NaNbOCl₄ (space group C2) by r²SCAN+rVV10 shifted to the HSE06 gap => direct absorption edge (α = 1 μm⁻¹) 3.65 eV, calculated absorption onset energy minus bandgap 0.11 eV, direct absorption edge (α = 10 μm⁻¹) 3.86 eV, α at 589 nm (direct transitions only) 0.00 per μm, ideal PCE at 0.5 μm absorber thickness (direct transitions only) 0.7 %
Sr₆YRh(BO₃)₆ (space group R-3) by r²SCAN shifted to the HSE06 gap => direct absorption edge (α = 1 μm⁻¹) 4.53 eV, calculated absorption onset energy minus bandgap 0.13 eV, direct absorption edge (α = 10 μm⁻¹) 5.43 eV, α at 589 nm (direct transitions only) 0.00 per μm, ideal PCE at 0.5 μm absorber thickness (direct transitions only) 0.0 %
(NH₄)₂S₂O₅ (space group Pnma) by r²SCAN+rVV10 shifted to the HSE06 gap => direct absorption edge (α = 1 μm⁻¹) 5.00 eV, calculated absorption onset energy minus bandgap 0.01 eV, direct absorption edge (α = 10 μm⁻¹) 5.11 eV, α at 589 nm (direct transitions only) 0.00 per μm, ideal PCE at 0.5 μm absorber thickness (direct transitions only) 0.0 %
Cs₂NaLiTe₂ (space group P-4m2) by r²SCAN+rVV10 shifted to the HSE06 gap => direct absorption edge (α = 1 μm⁻¹) 3.14 eV, calculated absorption onset energy minus bandgap 0.11 eV, direct absorption edge (α = 10 μm⁻¹) 3.73 eV, α at 589 nm (direct transitions only) 0.00 per μm, ideal PCE at 0.5 μm absorber thickness (direct transitions only) 3.0 %
KBa₂CrCl₈ (space group P-1) by r²SCAN+U+rVV10 shifted to the HSE06 gap => direct absorption edge (α = 1 μm⁻¹) 3.62 eV, calculated absorption onset energy minus bandgap 0.03 eV, direct absorption edge (α = 10 μm⁻¹) 4.47 eV, α at 589 nm (direct transitions only) 0.00 per μm, ideal PCE at 0.5 μm absorber thickness (direct transitions only) 0.6 %
CsCaTbCl6 (space group P312) by r²SCAN+rVV10 shifted to the HSE06 gap (remark: 4f levels left out) => direct absorption edge (α = 1 μm⁻¹) 7.01 eV, calculated absorption onset energy minus bandgap 0.06 eV, direct absorption edge (α = 10 μm⁻¹) 7.09 eV, α at 589 nm (direct transitions only) 0.00 per μm, ideal PCE at 0.5 μm absorber thickness (direct transitions only) 0.0 %
Be₂Cm₂GeO₇ (space group P-42₁m) by r²SCAN shifted to the HSE06 gap => direct absorption edge (α = 1 μm⁻¹) 5.70 eV, calculated absorption onset energy minus bandgap 0.48 eV, direct absorption edge (α = 10 μm⁻¹) 5.96 eV, α at 589 nm (direct transitions only) 0.00 per μm, ideal PCE at 0.5 μm absorber thickness (direct transitions only) 0.0 %
beta-quartz GeO₂ by r²SCAN shifted to the HSE06 gap => direct absorption edge (α = 1 μm⁻¹) 6.02 eV, calculated absorption onset energy minus bandgap 0.75 eV, direct absorption edge (α = 10 μm⁻¹) 6.42 eV, α at 589 nm (direct transitions only) 0.00 per μm, ideal PCE at 0.5 μm absorber thickness (direct transitions only) 0.0 %
Sr₃S₂I₂ (space group C2/m) by r²SCAN+rVV10 shifted to the HSE06 gap => direct absorption edge (α = 1 μm⁻¹) 4.38 eV, calculated absorption onset energy minus bandgap 0.43 eV, direct absorption edge (α = 10 μm⁻¹) 4.64 eV, α at 589 nm (direct transitions only) 0.00 per μm, ideal PCE at 0.5 μm absorber thickness (direct transitions only) 0.0 %
KSb4O6I (space group P6/mmm) by r²SCAN shifted to the HSE06 gap => direct absorption edge (α = 1 μm⁻¹) 3.86 eV, calculated absorption onset energy minus bandgap 0.51 eV, direct absorption edge (α = 10 μm⁻¹) 3.91 eV, α at 589 nm (direct transitions only) 0.00 per μm, ideal PCE at 0.5 μm absorber thickness (direct transitions only) 0.2 %
LiAl₂SbO₆ (space group R3) by r²SCAN shifted to the HSE06 gap => direct absorption edge (α = 1 μm⁻¹) 5.26 eV, calculated absorption onset energy minus bandgap 0.14 eV, direct absorption edge (α = 10 μm⁻¹) 5.93 eV, α at 589 nm (direct transitions only) 0.00 per μm, ideal PCE at 0.5 μm absorber thickness (direct transitions only) 0.0 %
YBO3 (space group Ama2) by r²SCAN shifted to the HSE06 gap => direct absorption edge (α = 1 μm⁻¹) 7.04 eV, calculated absorption onset energy minus bandgap 0.68 eV, direct absorption edge (α = 10 μm⁻¹) 7.52 eV, α at 589 nm (direct transitions only) 0.00 per μm, ideal PCE at 0.5 μm absorber thickness (direct transitions only) 0.0 %